First-principles data

Compound; Space group; System; Method; Frequency below which phonons contribute 50% of κL in 100 nm grains [1/cm]; Frequency below which phonons contribute 90% of κL in 100 nm grains [1/cm]
KCeSiS4; P21; at 300 K; r2SCAN+rVV10; 38; 183
AgFeV2O7; P-1; at 300 K; r2SCAN+U; 95; 344
SrCaMgSbAs; Cmc21, #36; for T = 300 K; r2SCAN+rVV10; 55; 131
chalcopyrite BeGeN2; -; for T = 300 K; r²SCAN; 156; 445
Cd2OSe; Cmc21, #36; for T = 300 K; r²SCAN; 46; 156
BaBe(PO4)F; Cc, #9; for T = 600 K; r²SCAN; 82; 555
monazite-type CaSeO4; -; for T = 300 K; r²SCAN; 66; 233
Mg2FeRuO6; R3, #146; for T = 600 K; r2SCAN+U; 106; 212
GaSe2; P-1; at 600 K; r2SCAN+rVV10; 48; 113
Li2ZnGeSe4; Pc; at 600 K; r²SCAN; 37; 82
PdAlCr4S8; I-4m2, #119; for T = 300 K; r²SCAN; 77; 206
CoAuO2; R-3m; at 300 K; r2SCAN+U; 190; 332
Y2PdO4; Pbca; at 300 K; r²SCAN; 95; 274
Ba2PrRuO6; C2/m; at 300 K; r²SCAN; 111; 339